First-principles data

Ir1 Rh1 Ti2 (P4/mmm) / r²SCAN / ΔE_hull 26 meV/atom / cohesive energy 6.35 eV/atom / density of states at the Fermi level 0.97 per eV per atom / band-structure Sommerfeld coefficient γ_band 9.12 mJ/(mol K²) / density 10.97 g/cm^3 / ΔHf (incl. SOC) -0.866 eV/atom
Co2 Ir1 Ni1 (P2/m) / r²SCAN / ΔE_hull 43 meV/atom / cohesive energy 5.28 eV/atom / density of states at the Fermi level 1.05 per eV per atom / band-structure Sommerfeld coefficient γ_band 9.92 mJ/(mol K²) / density 12.95 g/cm^3 / ΔHf (incl. SOC) 0.018 eV/atom
B2 Ca1 O6 Sc1 (R-3) / r²SCAN / ΔE_hull 113 meV/atom / cohesive energy 6.46 eV/atom / density of states at the Fermi level 0.45 per eV per atom / band-structure Sommerfeld coefficient γ_band 10.6 mJ/(mol K²) / density 2.98 g/cm^3
ScHf3Al8 (P3m1) / r²SCAN / ΔE_hull 9 meV/atom / cohesive energy 4.83 eV/atom / density of states at the Fermi level 0.41 per eV per atom / band-structure Sommerfeld coefficient γ_band 11.5 mJ/(mol K²) / density 6.38 g/cm^3 / ΔHf (incl. SOC) -0.508 eV/atom
C3 Mn17 Sc2 (P1) / r²SCAN / ΔE_hull 80 meV/atom / cohesive energy 3.96 eV/atom / density of states at the Fermi level 0.59 per eV per atom / band-structure Sommerfeld coefficient γ_band 30.6 mJ/(mol K²) / density 6.04 g/cm^3
Mn2 Pd8 Ti1 (C2/m) / r²SCAN / ΔE_hull 42 meV/atom / cohesive energy 4.46 eV/atom / density of states at the Fermi level 0.45 per eV per atom / band-structure Sommerfeld coefficient γ_band 11.7 mJ/(mol K²) / density 10.25 g/cm^3
Ru3 W1 (I4/mmm) / r²SCAN / ΔE_hull 80 meV/atom / cohesive energy 6.69 eV/atom / density of states at the Fermi level 0.80 per eV per atom / band-structure Sommerfeld coefficient γ_band 7.52 mJ/(mol K²) / density 14.33 g/cm^3 / ΔHf (incl. SOC) 0.034 eV/atom
Bi1 In4 (P-3m1) / r2SCAN+rVV10 / ΔE_hull 66 meV/atom / cohesive energy 2.58 eV/atom / density of states at the Fermi level 0.45 per eV per atom / band-structure Sommerfeld coefficient γ_band 5.35 mJ/(mol K²) / density 8.16 g/cm^3 / ΔHf (incl. SOC) 0.051 eV/atom
Mn4 Sb3 Sn1 (P-6m2) / r²SCAN / ΔE_hull 8 meV/atom / cohesive energy 3.16 eV/atom / density of states at the Fermi level 0.39 per eV per atom / band-structure Sommerfeld coefficient γ_band 7.36 mJ/(mol K²) / density 6.82 g/cm^3 / ΔHf (incl. SOC) -0.180 eV/atom
Au2 Ca8 Rh1 (C2/m) / r²SCAN / ΔE_hull 73 meV/atom / cohesive energy 3.03 eV/atom / density of states at the Fermi level 0.89 per eV per atom / band-structure Sommerfeld coefficient γ_band 23.0 mJ/(mol K²) / density 4.19 g/cm^3 / ΔHf (incl. SOC) -0.413 eV/atom
Bi1 Fe1 Se1 (P21/c) / r²SCAN / ΔE_hull 214 meV/atom / cohesive energy 3.22 eV/atom / density of states at the Fermi level 0.43 per eV per atom / band-structure Sommerfeld coefficient γ_band 3.06 mJ/(mol K²) / density 8.65 g/cm^3 / ΔHf (incl. SOC) -0.051 eV/atom
Nb4ZnSi (P4/mcc) / r²SCAN / ΔE_hull 48 meV/atom / cohesive energy 5.66 eV/atom / density of states at the Fermi level 0.64 per eV per atom / band-structure Sommerfeld coefficient γ_band 9.12 mJ/(mol K²) / density 7.80 g/cm^3
Ga3 Mg3 Ni1 Pd2 (P-62m) / r²SCAN / ΔE_hull 38 meV/atom / cohesive energy 3.44 eV/atom / density of states at the Fermi level 0.33 per eV per atom / band-structure Sommerfeld coefficient γ_band 7.02 mJ/(mol K²) / density 6.53 g/cm^3
Ag2 S6 Ta3 Te1 (Amm2) / r²SCAN / ΔE_hull 0.0 meV/atom / cohesive energy 5.07 eV/atom / density of states at the Fermi level 0.28 per eV per atom / band-structure Sommerfeld coefficient γ_band 8.0 mJ/(mol K²) / density 7.61 g/cm^3 / ΔHf (incl. SOC) -0.928 eV/atom
C1 S4 Sc8 Se3 (R-3m) / r²SCAN / ΔE_hull 48 meV/atom / cohesive energy 5.56 eV/atom / density of states at the Fermi level 0.44 per eV per atom / band-structure Sommerfeld coefficient γ_band 16.5 mJ/(mol K²) / density 4.21 g/cm^3
Al1 Ga1 Ta1 (Cmcm) / r²SCAN / ΔE_hull 66 meV/atom / cohesive energy 5.07 eV/atom / density of states at the Fermi level 0.28 per eV per atom / band-structure Sommerfeld coefficient γ_band 2.01 mJ/(mol K²) / density 9.58 g/cm^3 / ΔHf (incl. SOC) -0.276 eV/atom
Bi1 Fe13 Pr6 (I4/mcm) / r²SCAN / ΔE_hull 28 meV/atom / density of states at the Fermi level 0.69 per eV per atom / band-structure Sommerfeld coefficient γ_band 32.4 mJ/(mol K²) / density 7.40 g/cm^3 / net magnetisation without the 4f contribution 0.00 μB per formula unit
Tl3Cu2Br7 (I4/mmm) / r2SCAN+rVV10 / ΔE_hull 16 meV/atom / cohesive energy 2.81 eV/atom / density of states at the Fermi level 0.21 per eV per atom / band-structure Sommerfeld coefficient γ_band 6.0 mJ/(mol K²) / density 6.48 g/cm^3 / ΔHf (incl. SOC) -0.627 eV/atom
Cu2CrO4 (Fd-3m) / r2SCAN+U / ΔE_hull 125 meV/atom / density of states at the Fermi level 0.44 per eV per atom / band-structure Sommerfeld coefficient γ_band 7.35 mJ/(mol K²) / density 5.75 g/cm^3
Mg2Rh2Ge (P4/mbm) / r²SCAN / ΔE_hull 24 meV/atom / cohesive energy 4.21 eV/atom / density of states at the Fermi level 0.48 per eV per atom / band-structure Sommerfeld coefficient γ_band 5.70 mJ/(mol K²) / density 6.58 g/cm^3
Al4 Ir1 Ni2 Ru1 (R-3m) / r²SCAN / ΔE_hull 58 meV/atom / cohesive energy 5.41 eV/atom / density of states at the Fermi level 0.48 per eV per atom / band-structure Sommerfeld coefficient γ_band 9.04 mJ/(mol K²) / density 8.51 g/cm^3 / ΔHf (incl. SOC) -0.764 eV/atom
K2 O12 Pa1 Te3 (R-3m) / r²SCAN / ΔE_hull 41 meV/atom / cohesive energy 4.50 eV/atom / density of states at the Fermi level 0.08 per eV per atom / band-structure Sommerfeld coefficient γ_band 3.4 mJ/(mol K²) / density 4.94 g/cm^3 / ΔHf (incl. SOC) -1.776 eV/atom
Au1 Pd3 Sn1 (Cmcm) / r²SCAN / ΔE_hull 92 meV/atom / cohesive energy 4.11 eV/atom / density of states at the Fermi level 0.35 per eV per atom / band-structure Sommerfeld coefficient γ_band 4.15 mJ/(mol K²) / density 12.52 g/cm^3 / ΔHf (incl. SOC) -0.306 eV/atom
Ga2 Ti1 Zr2 (Immm) / r²SCAN / ΔE_hull 68 meV/atom / cohesive energy 4.90 eV/atom / density of states at the Fermi level 0.62 per eV per atom / band-structure Sommerfeld coefficient γ_band 7.35 mJ/(mol K²) / density 6.44 g/cm^3